Formula; Symmetry; Method; Result
hydroxyl topaz (Al2SiO4(OH)2); Pnma, orthorhombic; RPBE; "volume of the conventional unit cell 379.7 Å³; number of formula units Z 4"
VO2(R); -; DFT (PBE); conventional cell volume (6 atoms) 59.72 Å³
orthorhombic B4AlP3As2; Imm2, orthorhombic; GFN1-xTB (tight binding); "unit cell volume 280.2 Å³; number of atoms in the cell 20"
tetragonal ZnIn2Se4; P-42m, tetragonal; DFT (PBEsol); volume of the unit cell (7 atoms) 185.9 Å³
CaZrPt2Sn; I-4m2; vdW-DF3-opt2; "conventional cell volume 219.3 Å³; number of formula units Z 2"
monoclinic MgNiTi3SnO10; P2/m, monoclinic; HSE06 hybrid DFT; unit cell volume (Z = 2) 372.8 Å³
cubic HgCd3Se4; P-43m, cubic; r2SCAN+rVV10; "volume of the unit cell 228.5 Å³; number of formula units Z 1"
rhombohedral Sb2Te3; R-3m, rhombohedral; PBEsol+D3(BJ); "unit cell volume (hexagonal axes) 459.0 Å³; number of formula units Z 3; volume per atom 30.60 Å³"
Pb3GeO6; R-3; MACE-MPA-0 (machine-learned potential); cell volume V (hexagonal axes, 30 atoms) 416.5 Å³
triclinic BiSb3Ge2O10; P1, triclinic; r2SCAN meta-GGA; "cell volume (16 atoms) 235.3 Å³; volume per atom 14.70 Å³"
cubic spinel Zn2SiO4; -; DFT (PBEsol); "cell volume V (Z = 8) 543.6 Å³; volume per atom 9.707 Å³"
monoclinic K3NiF6; C2/m, monoclinic; r2SCAN+U; "unit-cell volume 321.4 Å³; number of formula units Z 2"
IrPd3In4; P4/mmm; r2SCAN meta-GGA; cell volume (8 atoms) 137.9 Å³
tetragonal AgInGeO4; I-4, tetragonal; HSE06 hybrid DFT; unit cell volume (Z = 2) 234.5 Å³
rhombohedral ZrTiMn3Ni; R3m, rhombohedral; r2SCAN meta-GGA; "cell volume V (hexagonal axes) 273.4 Å³; number of formula units Z 3"
orthorhombic GeHf3O8; Immm, orthorhombic; PET-OMAD-S+D3(BJ) (machine-learned potential); cell volume (Z = 2) 275.7 Å³